First-principles data

| Crystal | Space group | Functional | Result |
|---|---|---|---|
| rhombohedral LiBa3SbO6 | R-3c | DFT (r2SCAN) | mean Li Bader volume 3.7 Å^3; mean Ba Bader volume 23.6 Å^3; mean Sb Bader volume 9.0 Å^3; mean O Bader volume 15.6 Å^3 |
| CoNi4Rh4 | I4/mmm | DFT (r2SCAN) | mean Co Bader volume 10.3 Å^3; mean Ni Bader volume 10.6 Å^3; mean Rh Bader volume 14.3 Å^3 |
| MgHf5N6 | C2/m | DFT (r2SCAN) | mean Mg Bader volume 4.6 Å^3; mean Hf Bader volume 11.0 Å^3; mean N Bader volume 12.8 Å^3 |
| RaY2PdO5 | P4/mbm | DFT (r2SCAN) | mean Ra Bader volume 24.4 Å^3; mean Y Bader volume 12.1 Å^3; mean Pd Bader volume 15.9 Å^3; mean O Bader volume 12.6 Å^3 |